Simulation summary

Within r2SCAN+rVV10 with HSE06 band edges, GaK6Na3Sb4 (P63/mmc, no. 194) is found to have a p-type doping limit above the VBM of -0.16 eV and a depth of the n-type pinning level below EC of -0.06 eV. CsCdAsBr6 (P312) was studied in r2SCAN+rVV10, where its principal component of the electric field gradient at the arsenic site equals 0.032 ×10²¹ V/m², its EFG asymmetry (As) equals 0.00, its As quadrupolar coupling magnitude equals 0.239 MHz, its highest ν_NQR(As) equals 0.120 MHz, its principal component of the electric field gradient at the bromine site equals 24.7 ×10²¹ V/m² and its EFG asymmetry (Br) equals 0.94. A substitutional Al impurity at the Sn site (Al_Sn) (4-fold site) in SSn (Amm2, no. 38) (x_Al = 16.7%) was studied in rVV10 (remark: doubtful: the cells may differ in a second way, such as a distortion that only some of them made, so their differences needn't come from the stated change), where its density of states within about 0.4 eV of the Fermi energy equals 0.222 states/eV per atom. triclinic Mg2O7V2 was studied in r²SCAN, where its hole eff. mass (16° from a) equals 6.2 mₑ, its hole effective mass mh* at 30° from the (001) normal equals 7.3 mₑ and its hole mass 13° off the (010) normal equals 13 mₑ.